First-principles data

Compound, Symmetry, Theory, Result
CIr₃Sc, Pm3̄m, r2SCAN, mass per unit volume 15.17 g/cm^3; cohesive energy (E_coh) 6.87 eV atom⁻¹; density of states at the Fermi level 0.36 per eV per atom
AuCrS₂, R3̄m, r²SCAN+rVV10, mass per unit volume 6.86 g/cm^3; energy above the lowest-energy combination of other phases -60 meV atom⁻¹; cohesive energy (E_coh) 4.17 eV atom⁻¹
Cr₂CsF₆, Pnma, r²SCAN+U, mass per unit volume 4.21 g/cm^3; energy above the lowest-energy combination of other phases -9 meV atom⁻¹
dehydroxylated pyrophyllite (Al₂O₁₁Si₄), P1̄, r²SCAN+D4, mass per unit volume 2.61 g/cm^3; energy above the lowest-energy combination of other phases 52 meV atom⁻¹
CdKSb, Pnma, r²SCAN+rVV10, mass per unit volume 5.09 g/cm^3; energy above the lowest-energy combination of other phases -82 meV atom⁻¹; cohesive energy (E_coh) 2.20 eV atom⁻¹
Ba2BiAs2, Immm, r²SCAN+rVV10, mass per unit volume 6.69 g/cm^3; energy above the lowest-energy combination of other phases 27 meV atom⁻¹; cohesive energy (E_coh) 3.69 eV atom⁻¹; density of states at the Fermi level 0.36 per eV per atom
Tl8Si3Te4Se6, C2, r²SCAN+rVV10, mass per unit volume 6.78 g/cm^3; energy above the lowest-energy combination of other phases 38 meV atom⁻¹; cohesive energy (E_coh) 3.24 eV atom⁻¹
BrC₈K, Pmmm, r²SCAN+rVV10, mass per unit volume 2.47 g/cm^3; energy above the lowest-energy combination of other phases 47 meV atom⁻¹; cohesive energy (E_coh) 6.76 eV atom⁻¹; density of states at the Fermi level 0.00 per eV per atom
Ca₃O₉TiZr₂, P3c1, r2SCAN, mass per unit volume 4.34 g/cm^3; energy above the lowest-energy combination of other phases 29 meV atom⁻¹; cohesive energy (E_coh) 6.71 eV atom⁻¹
Cl₉Fe₂Li₇O₂, Immm, r2SCAN, mass per unit volume 2.52 g/cm^3; energy above the lowest-energy combination of other phases 18 meV atom⁻¹; cohesive energy (E_coh) 3.75 eV atom⁻¹
BiTe2Br4, P-1, r²SCAN+rVV10, mass per unit volume 5.29 g/cm^3; energy above the lowest-energy combination of other phases 18 meV atom⁻¹; cohesive energy (E_coh) 2.45 eV atom⁻¹
half-Heusler NiSbSc, -, r2SCAN, mass per unit volume 6.67 g/cm^3; energy above the lowest-energy combination of other phases -239 meV atom⁻¹; cohesive energy (E_coh) 4.73 eV atom⁻¹